We ran PET-OMat-S (machine-learned potential) on Sr₂AgBi in #225 and found that its unit cell volume is 531.5 Å³ and its number of atoms in the cell is 16.
We ran HSE06 on dicobalt silicide in #225 and found that its unit cell volume is 141.6 Å³, its number of atoms in the cell is 12 and its volume per atom is 11.80 Å³.
When Co3Sn2Se2 in R-3m is calculated with PBEsol, the unit cell volume (hexagonal axes) is 336.4 Å³ and the number of atoms in the cell is 21.
We ran r2SCAN on Pb₃Se₄ in #12 and found that its unit cell volume (Z = 2) is 426.1 Å³.
We ran r2SCAN on germanium dioxide in #194 and found that its unit cell volume is 249.2 Å³ and its number of atoms in the cell is 12.
We ran HSE06+D3 on C₂₀H₁₈O₂N₄ in #2 and found that its unit cell volume is 437.8 Å³, its number of formula units Z is 1 and its volume per atom is 9.950 Å³.
When Ca₂CoGe₂O₇ in #113 is calculated with HSE06, the unit cell volume (24 atoms) is 331.4 Å³.
When magnesium orthogermanate in #70 is calculated with PBEsol, the unit cell volume (56 atoms) is 622.2 Å³.
We ran PBE+D3(BJ) on SnMoS₂Se₂ in #156 and found that its unit cell volume (6 atoms) is 124.5 Å³ and its volume per atom is 20.75 Å³.
We ran PET-MAD-S 1.6 (machine-learned potential) on Cu₂ClBr in #156 and found that its unit cell volume is 249.7 Å³ and its number of formula units Z is 3.
When Ba₂H₂AtCl in #99 is calculated with PET-MAD-S 1.6 (machine-learned potential), the unit cell volume (6 atoms) is 172.5 Å³ and the volume per atom is 28.75 Å³.
When TaWS₂Te₂ in #187 is calculated with PBE+D3(BJ), the unit cell volume (Z = 1) is 126.9 Å³.